{"formula": "In₂LiRh", "sg": "Fm3̄m, #225", "xc": "r2SCAN", "Li–In nearest-neighbor distance [Å]": 2.80, "Rh–In nearest-neighbor distance [Å]": 2.80}
{"formula": "Au₁₇Ca₂", "sg": "R3̄m, #166", "xc": "r2SCAN", "NN Au–Au separation [Å]": 2.75, "Ca–Au nearest-neighbor distance [Å]": 3.29}
{"formula": "CuP₂Se₆", "sg": "C2/c, #15", "xc": "r²SCAN+rVV10", "P–Se nearest-neighbor distance [Å]": 2.17, "Cu–Se nearest-neighbor distance [Å]": 2.37}
{"formula": "CrMn₂Te₆Tl₃", "sg": "C2/m, #12", "xc": "r²SCAN+rVV10", "Cr–Te nearest-neighbor distance [Å]": 2.78, "Mn–Te nearest-neighbor distance [Å]": 2.82, "Tl–Te nearest-neighbor distance [Å]": 3.31}
{"formula": "Ge₂La₃Pt₄Si₂", "sg": "Immm, #71", "xc": "r2SCAN", "Pt–Si nearest-neighbor distance [Å]": 2.39, "Pt–Ge nearest-neighbor distance [Å]": 2.51, "La–Ge nearest-neighbor distance [Å]": 3.21}
{"formula": "SrRuPdGe2", "sg": "I-4m2", "xc": "r2SCAN", "Pd–Ge nearest-neighbor distance [Å]": 2.47, "Ru–Ge nearest-neighbor distance [Å]": 2.47, "Sr–Ge nearest-neighbor distance [Å]": 3.31}
{"formula": "Zr3Ru4Al", "sg": "R-3m", "xc": "r2SCAN", "Zr–Ru nearest-neighbor distance [Å]": 2.67, "Ru–Al nearest-neighbor distance [Å]": 2.75}
{"formula": "Mg₅Si₃", "sg": "P4/ncc, #130", "xc": "r2SCAN", "NN Si–Si separation [Å]": 2.35, "Mg–Si nearest-neighbor distance [Å]": 2.69}